We ran r²SCAN on AlCaSi (space group P6<sub>3</sub>/mmc) and found that its total magnetic moment per formula unit is 0.00 μB.
When Zn<sub>2</sub>PdNi (space group I4/mmm) is calculated with r²SCAN, the total magnetic moment per formula unit is 0.00 μB.
We ran r²SCAN on Mn19Pb4As10 (space group P-3m1) and found that its total magnetic moment per formula unit is 0.00 μB.
We ran B3LYP on Sn<sub>2</sub>BeCaP<sub>4</sub> (space group I-4) and found that its total magnetic moment per formula unit is 0.00 μB.
We ran r²SCAN on AgTlSe (space group P4/nmm) and found that its total magnetic moment per formula unit is 0.00 μB.
We ran r2SCAN+rVV10 on Mn3ScO5H (space group P-3m1) and found that its total magnetic moment per formula unit is 0.00 μB.
We ran GGA-PBEsol on Zr2CrMnCo2 (space group Cmcm) (remark: doubtful; another spin order may be lower) and found that its total magnetic moment per formula unit is 0.96 μB.
We ran r²SCAN on IrGa<sub>3</sub>La<sub>4</sub>O<sub>12</sub> (space group P2<sub>1</sub>/c) and found that its total magnetic moment per formula unit is 0.00 μB.